Within HSE06, trigonal FeCo$_4$Ni (P3m1) (remark: another spin order may be lower) is found to have a net magnetic moment of 11.73 μB/formula unit.

Within r2SCAN+rVV10, orthorhombic KAgZnS$_2$ (Cmme) is found to have a net magnetic moment of 0.00 μB per formula unit.

Within PBEsol, trigonal La$_2$C$_2$Te (P3$_1$21) is found to have a magnetic moment of 0.00 μB per formula unit.

Within r²SCAN, trigonal YBiIrO$_6$ (P$\bar{3}$1c) is found to have a total spin moment of 0.00 μB/formula unit.

GdNbO4 (C2/c) was studied in r²SCAN (remark: other calculations of this phase find no net moment), where its total spin moment per formula unit equals 7.00 μB.

Within r2SCAN+U, monoclinic HgFe$_2$(AsO$_4$)$_2$(OH)$_2$ (P2$_1$/c) is found to have a net magnetic moment of 0.00 μB per formula unit.

Within r²SCAN, orthorhombic Ba$_3$Cu$_2$O$_5$ (Immm) is found to have a total magnetic moment per formula unit of 0.00 μB.

orthorhombic Y$_5$Pd$_2$In$_4$ (Pbam) was studied in r²SCAN, where its net magnetic moment equals 0.00 μB/formula unit.

Within PBEsol, tetragonal La$_3$Y$_4$Th$_4$ (I4/mmm) is found to have a total magnetic moment of 0.00 μB per formula unit.

Within OFR2, hexagonal FeCo$_3$ (P$\bar{6}$m2) is found to have a magnetic moment of 7.37 μB per formula unit.

monoclinic CaPdNpSe$_3$ (P2$_1$/m) was studied in r²SCAN, where its total spin moment equals 3.58 μB per formula unit.

rhombohedral Rb$_2$Y$_8$Se$_9$ (R$\bar{3}$m) was studied in r²SCAN, where its net moment equals 0.00 μB/formula unit.